Calculated properties

r²SCAN gives the Sc-Rh-Au compound Sc3RhAu2 (P4/mmm) a Fermi-level density of states of 0.59 per eV per atom. r2SCAN+SOC predicts that SrIrIn4 (Pmma) (remark: The undoped crystal's own electrons and holes change the coefficient by 10 μV/K or more up to 10²¹ per cm³ at 300 K, up to 10²¹ at 600 K and up to 10²¹ at 900 K, and the second set's often at heavier doping and lower temperature too. Those values hang on the overlap, and on giving electrons and holes the same relaxation time. HSE06 gives these bands no gap) has an a-axis Seebeck coefficient αa (undoped, T = 300 K) of 6 uV/K, an a-axis Seebeck coefficient αa (undoped, T = 600 K) of 17 uV/K, an a-axis Seebeck coefficient αa (undoped, T = 900 K) of 23 uV/K, an undoped b-axis Seebeck coefficient at 300 K of -1 uV/K, an undoped b-axis Seebeck coefficient at 600 K of 0 uV/K and an undoped b-axis Seebeck coefficient at 900 K of 1 uV/K. r2SCAN+rVV10 shifted to the HSE06 gap gives Sr2CaSb2 (P-3m1) a n(0) of 2.98, a clamped-ion dielectric permittivity ε(∞) of 8.90, a refractive index at 589 nm of 3.58, a birefringence Δn at long wavelengths of 0.093, a birefringence (λ = 589 nm) of 0.085 and an absorption threshold for vertical transitions at α = 1 μm⁻¹ of 1.49 eV. r2SCAN+U predicts that H2O10P3V (P21/c) has an EFG Vzz (V) of 7.30 ×10²¹ V/m², a vanadium electric field gradient (EFG) asymmetry parameter of 0.86, a V quadrupolar coupling magnitude of 9.18 MHz and a highest pure quadrupole resonance frequency of vanadium of 1.81 MHz. r2SCAN with HSE06 band edges predicts that a vacancy on the phosphorus sublattice in calcium gallium phosphide Ca3Ga2P4 (C2/c) (8f (0.15, 0.09, 0.94)) (remark: further charges may be stable) has a zero-phonon line for hole capture in charge state -1 of 0.85 eV, a relaxation energy for hole capture in charge state -1 of 0.32 eV, a ⟨ħω⟩ (h⁺ capture, initial q = -1) of 28 meV, a lower bound on the electron–phonon coupling strength (Huang–Rhys S) for hole capture at defect charge -1 of 11.3, a classical activation energy for non-radiative capture of a hole by the defect with charge -1 of 0.22 eV and a peak emission energy Eem for hole capture at charge -1 (if radiative) of 0.53 eV. r²SCAN gives the nickel boride Ni5B3 (I4/mcm) a K0 of 271 GPa. r²SCAN gives the tantalum manganese silicide Ta2Mn3Si (P63/mmc) a Drude plasma energy ħΩ_p of 2.53 eV, a root-mean-square Fermi velocity of 2.10 ×10⁵ m/s, a figure of merit ρ0λ of 17.9 ×10⁻¹⁶ Ω m², a ħω_p,min of 2.37 eV, a largest intraband plasma frequency of 2.60 eV and a resistivity × MFP along the best axis of 16.6 ×10⁻¹⁶ Ω m². r2SCAN shifted to the HSE06 gap predicts that the strontium magnesium rhodium oxide Sr2MgRhO6 (I4/m) has an index of refraction at 589 nm for light polarized perpendicular to the c-axis of 2.35 and an index of refraction for c-polarized light (589 nm) of 1.76. r2SCAN+SOC predicts that hole-type charge carriers in BeGeP2 (I-42d) (remark: The undoped crystal's own electrons and holes change the coefficient by 10 μV/K or more up to 10¹⁸ per cm³ at 900 K, and the second set's often at heavier doping and lower temperature too. Those values hang on the gap, and on giving electrons and holes the same relaxation time. r2SCAN usually makes a gap too narrow. HSE06 gives these bands a gap of 1.58 eV) has a Seebeck coefficient at 300 K and a carrier concentration of 1e+18 cm⁻³ of 499 uV/K, a Seebeck coefficient at 300 K and a carrier concentration of 1e+19 cm⁻³ of 307 uV/K, a Seebeck coefficient at 300 K and a carrier concentration of 1e+20 cm⁻³ of 144 uV/K and a Seebeck coefficient at 300 K and a carrier concentration of 1e+21 cm⁻³ of 39 uV/K. r²SCAN gives the sodium lithium ruthenium oxide Na3LiRu2O6 (C2/m) a VB1–VB2 splitting in the spin channel of the VBM of 0.08 eV. RPA+ on r2SCAN's orbitals predicts that nickel hopping between interstitial positions in zinc sulfide ZnS (zinc-blende, neutral) (remark: this method missed its lab check) has a barrier to long-range migration in 3D of 0.73 eV. r²SCAN predicts that the Ba-Au-Sn compound Ba2AuSn (P4/mmm) has an absorption cross section per particle volume (C_abs/V) for a small sphere immersed in water, 400 to 700 nm of 27 μm²/μm³ and an absorption cross section per particle volume (C_abs/V) for a small sphere immersed in water, 700 to 1350 nm of 8.6 μm²/μm³. r²SCAN predicts that the Sc-Nb-Mn compound ScNb4Mn5 (P4/mmm) has an unscreened free-electron (Drude) plasma energy of 3.73 eV, a minimum unscreened plasma energy over polarizations of 2.02 eV, a position of the lowest plasmon resonance of 12.77 eV, a total solar absorptance of an opaque surface of 40 %, a visible light transmittance of a 10 nm film of 15 % and a hyperbolic window width of 0.00 eV. r²SCAN predicts that Mg5Pt6Sb (Immm) has an EFG Vzz (Sb) of 6.28 ×10²¹ V/m², an antimony electric field gradient (EFG) asymmetry parameter of 0.77, a Sb quadrupolar coupling magnitude of 82.5 MHz and a highest pure quadrupole resonance frequency of antimony of 22.7 MHz. r2SCAN+U+rVV10 shifted to the HSE06 gap gives RbCoBr3 (P63/mmc) an index of refraction at 589 nm for light polarized perpendicular to the c-axis of 1.88 and an index of refraction for c-polarized light (589 nm) of 1.91. r²SCAN predicts that the Sr-Mg-Ag compound SrMg2Ag (Cmcm) has an EFG Vzz (Sr) of 3.08 ×10²¹ V/m², a strontium electric field gradient (EFG) asymmetry parameter of 0.36, a Sr quadrupolar coupling magnitude of 22.7 MHz, a highest pure quadrupole resonance frequency of strontium of 3.75 MHz, an EFG Vzz (Mg) of -0.73 ×10²¹ V/m² and a magnesium electric field gradient (EFG) asymmetry parameter of 0.91. r²SCAN gives the La-Ir-Au compound La4IrAu (P21/m) a formation energy from the elements of -0.63 eV atom⁻¹. Boltzmann equation in r2SCAN predicts that PtTiO4 (Cmmm) (temperature: 300) has an orientation-averaged phonon thermal conductivity at 300 K from r²SCAN Boltzmann transport calculations of 20.59 W/m-K, a lattice thermal conductivity along the least conductive direction at 300 K (BTE, r2SCAN) of 12.25 W/m-K, a lattice thermal conductivity anisotropy ratio κ_max/κ_min at 300 K (BTE, r2SCAN) of 3.01, a mean relative phonon linewidth at 300 K (BTE, r2SCAN) of 2.82 % and a proportion of κL due to wave-like phonon tunnelling at 300 K (Boltzmann equation, r2SCAN) of 2.26 %. r2SCAN+SOC predicts that the Zr-W-Co compound Zr2WCo3 (R-3m) has a m_orb(Co) for M ∥ c of 0.078 μB and an orbital contribution to the Co magnetic moment with spins oriented along the a axis of 0.074 μB. r2SCAN (on a learned potential's structures, which DFT didn't relax again where its forces were small, with any size correction from that potential's own relaxations) predicts that Ba4CeTiO8 (Cmmm) has an O vacancy migration barrier along the lowest-energy path of 0.57 eV. r2SCAN+U predicts that the manganese chromium vanadium oxide MnCr2VO6 (P1) has a m* of holes at 10° from the c-axis of 1.5 m0, an effective hole mass 14° away from the [1−10] direction of 3.8 m0 and an effective hole mass 20° away from the [11−1] direction of 9.4 m0. r²SCAN predicts that the lanthanum niobium boride LaNbB4 (P6/mmm) has a n(La 5d) per atom summed over filled states of 2.2, a barycentre of the filled part of the La 5d band referenced to the Fermi energy of -3.01 eV, a n(La 4f) per atom summed over filled states of 0.3, a barycentre of the filled part of the La 4f band referenced to the Fermi energy of -1.85 eV, a n(Nb 4d) per atom summed over filled states of 3.9 and a barycentre of the filled part of the Nb 4d band referenced to the Fermi energy of -4.08 eV. r2SCAN+rVV10 predicts that the lanthanum iridium telluride La4IrTe3 (P2/c) has a ρλ figure of merit along the worst transport axis of 87.2 ×10⁻¹⁶ Ω m² and a charge-current spin polarization Pj of -16 %. r2SCAN+rVV10 predicts that the strontium nickel iridium germanide Sr2NiIrGe2 (Ibam) has an EFG Vzz (Sr) of -3.98 ×10²¹ V/m², a strontium electric field gradient (EFG) asymmetry parameter of 0.21, a Sr quadrupolar coupling magnitude of 29.3 MHz, a highest pure quadrupole resonance frequency of strontium of 4.87 MHz, an EFG Vzz (Ni) of -2.08 ×10²¹ V/m² and a nickel electric field gradient (EFG) asymmetry parameter of 0.29.